DFT results

MgNi (space group P6$_{3}$/mmc) by PBEsol → density of states within about 0.4 eV of the Fermi energy 0.754 states/eV per atom
Cu$_{4}$ZnSn (space group F$\bar{4}$3m) by HSE06 → density of states within about 0.4 eV of the Fermi energy 0.214 states/eV per atom
niobium(IV) oxide (space group C2/m) by PBEsol → density of states within about 0.4 eV of the Fermi energy 0.311 states/eV per atom, polycrystalline shear modulus in the Voigt-Reuss-Hill approximation 46.47 GPa, polycrystalline Young's modulus (Hill) 128.2 GPa, energy relative to the I41/a phase 35.10 meV/atom, VRH Poisson's ratio 0.380, longitudinal wave speed c$_{L}$ in a polycrystal 6.798 km/s [measured: NbO2 (tetragonal, I41/a): shear modulus = 97.19 GPa (296 K, Hill average from single-crystal constants, ultrasonic pulse), Poisson's ratio = 0.318 (298 K, Hill average from single-crystal constants, ultrasonic pulse), longitudinal speed of sound = 7.832 km/s (296 K, Hill average from single-crystal constants, ultrasonic pulse)]
Ni$_{5}$GaSe$_{8}$ (space group I$\bar{4}$m2) by HSE06 → density of states within about 0.4 eV of the Fermi energy 0.502 states/eV per atom
CoNiAgAl$_{3}$ (space group I4/mmm), ordered I4/mmm structure with 100% unlike-atom pairs by r²SCAN → density of states within about 0.4 eV of the Fermi energy 0.500 states/eV per atom
Ta$_{3}$Pd$_{7}$Au$_{2}$ (space group I4/mmm), W substitutional on Ta (next to 12 Pd), 1 of 6 replaced by PBEsol → density of states within about 0.4 eV of the Fermi energy 0.533 states/eV per atom
MgMnRu$_{2}$ (space group R$\bar{3}$m) by r²SCAN → density of states within about 0.4 eV of the Fermi energy 0.987 states/eV per atom, maximum local spin moment 3.168 Bohr magnetons
Hf$_{3}$Si (space group I4/mmm) by LDA → density of states within about 0.4 eV of the Fermi energy 0.882 states/eV per atom
Hf$_{6}$Zn$_{4}$InPb (space group I4/mmm), under biaxial strain of +3% in the (001) plane by HSE06 → density of states within about 0.4 eV of the Fermi energy 0.590 states/eV per atom, average in-plane stress (tensile positive) 3.660 GPa
CrPt$_{3}$Te$_{8}$ (space group C2/m) by vdW-DF-cx → density of states within about 0.4 eV of the Fermi energy 0.341 states/eV per atom, degree of spin polarisation around E$_{F}$ -0.20 %, maximum local spin moment 2.898 Bohr magnetons
In$_{5}$GaS$_{8}$ (space group I$\bar{4}$), neutral S-site vacancy (next to 4 In), supercell of 28 atoms by HSE06 → density of states within about 0.4 eV of the Fermi energy 0.139 states/eV per atom
CaMgAg$_{4}$Se$_{8}$ (space group I$\bar{4}$) by PBEsol (remark: doubtful: the average over energy may be far from the value at the Fermi level itself, and can even change the other way) → density of states within about 0.4 eV of the Fermi energy 0.303 states/eV per atom
Ti$_{6}$TlInN$_{2}$ (space group P4/mmm), m/n superlattice, m = 2, n = 2 by PBEsol → density of states within about 0.4 eV of the Fermi energy 1.091 states/eV per atom
ZnSnS2 (space group Pmmm) by r²SCAN → density of states within about 0.4 eV of the Fermi energy 0.103 states/eV per atom
W3GaC2 (space group P63/mmc) by r²SCAN-L → density of states within about 0.4 eV of the Fermi energy 0.617 states/eV per atom
TaPtSi (space group Pnma) by r²SCAN → density of states within about 0.4 eV of the Fermi energy 0.482 states/eV per atom
Ca2Ag2Zn (space group C2/m) by r²SCAN+SOC → density of states within about 0.4 eV of the Fermi energy 0.497 states/eV per atom
Zr$_{3}$TiSb$_{2}$As$_{2}$ (space group P3m1) by r²SCAN+SOC → density of states within about 0.4 eV of the Fermi energy 0.368 states/eV per atom
Sr$_{2}$Cu$_{6}$As$_{5}$ (space group I4/mmm), neutral Cu-on-As antisite defect (site 2 of 3), supercell of 26 atoms by HSEsol → density of states within about 0.4 eV of the Fermi energy 0.200 states/eV per atom
Cu3AsTe4 (space group I-42m), neutral As vacancy, 32-atom cell by HSE12s → density of states within about 0.4 eV of the Fermi energy 0.380 states/eV per atom
WAl$_{12}$ (space group Im$\bar{3}$), vanadium substitutional on W, 1 of 4 replaced by optB88-vdW (remark: doubtful) → density of states within about 0.4 eV of the Fermi energy 0.371 states/eV per atom
Co$_{8}$Cu (space group I4/mmm) by r²SCAN → density of states within about 0.4 eV of the Fermi energy 0.764 states/eV per atom, degree of spin polarisation around E$_{F}$ -65.42 %, maximum local spin moment 1.904 Bohr magnetons
Ca$_{2}$RhPt$_{3}$Ga$_{4}$ (space group P$\bar{4}$m2), neutral Pt-site vacancy (4-fold site), supercell of 30 atoms by GAM → density of states within about 0.4 eV of the Fermi energy 0.433 states/eV per atom
ZrPd$_{3}$Ge$_{2}$ (space group Pmc2$_{1}$), Hf substitutional on Zr, 1 of 4 replaced by HSE06 → density of states within about 0.4 eV of the Fermi energy 0.391 states/eV per atom
Ta$_{2}$Mo$_{3}$S$_{5}$Se$_{5}$ (space group P1), Cr substitutional on Mo (next to 4 S and 2 Se), 1 of 6 replaced by r²SCAN+rVV10 → density of states within about 0.4 eV of the Fermi energy 0.375 states/eV per atom
Ta$_{2}$V (space group P4/nmm) by HSE06 → density of states within about 0.4 eV of the Fermi energy 1.048 states/eV per atom
Li2CaLa3Co3Cu3 (space group C2) by HSE06 (remark: doubtful: this method may have relaxed the cell to another structure than the given one) → density of states within about 0.4 eV of the Fermi energy 0.425 states/eV per atom
antiperovskite La$_{3}$AlC by LDA → density of states within about 0.4 eV of the Fermi energy 0.748 states/eV per atom
BaIrGe$_{3}$ (space group I4mm), Ga substitutional on Ge (4-fold site), 1 of 15 replaced by HSEsol → density of states within about 0.4 eV of the Fermi energy 0.370 states/eV per atom
La$_{4}$Sn$_{3}$ (space group I$\bar{4}$3d), neutral C in an interstitial position, supercell of 28 atoms by r²SCAN+SOC (remark: doubtful: the average over energy may be far from the value at the Fermi level itself, and can even change the other way) → density of states within about 0.4 eV of the Fermi energy 0.461 states/eV per atom
HfZrV$_{10}$ (space group C2/m), under biaxial strain of -1.6% in the (001) plane by PBEsol → density of states within about 0.4 eV of the Fermi energy 1.598 states/eV per atom, E$_{strain}$ 2.986 meV/atom, average in-plane stress (tensile positive) -2.304 GPa
LiTiPtGa (space group P$\bar{4}$3m) by TM → density of states within about 0.4 eV of the Fermi energy 0.400 states/eV per atom, ΔE vs. F$\bar{4}$3m order 227.5 meV/atom